{"formula": "Ga1 In1 S3", "sg": "R32", "xc": "DFT-PBEsol", "unit cell volume (hexagonal axes, Z = 6) [Å³]": 597.5}
{"formula": "HfNbGa4", "sg": "Pmmm", "xc": "PET-OMat-S (machine-learned potential)", "volume of the conventional unit cell (Z = 1) [Å³]": 103.9}
{"formula": "Cu2 Ni5", "sg": "Immm", "xc": "EAM (force field)", "unit-cell volume (14 atoms) [Å³]": 156.1}
{"formula": "I2 Pb6 Te5", "sg": "P1", "xc": "DFT-PBEsol", "unit cell volume (Z = 1) [Å³]": 471.1}
{"formula": "Fe4 Ti1 Zn1", "sg": "F-43m", "xc": "SevenNet-l3i5 (machine-learned potential)", "unit-cell volume (24 atoms) [Å³]": 299.2}
{"formula": "FeRuPtAu5", "sg": "Pmm2", "xc": "DFT-HSE06", "unit cell volume [Å³]": 131.9, "number of formula units Z": 1, "volume per atom [Å³]": 16.48}
{"formula": "Hf2 Pt1 Re1", "sg": "P4/mmm", "xc": "DFT-PBEsol", "cell volume V (Z = 1) [Å³]": 69.43, "volume per atom [Å³]": 17.36}
{"formula": "Co3 Fe13", "sg": "P4/mmm", "xc": "r2SCAN+rVV10", "cell volume (16 atoms) [Å³]": 182.7, "volume per atom [Å³]": 11.42}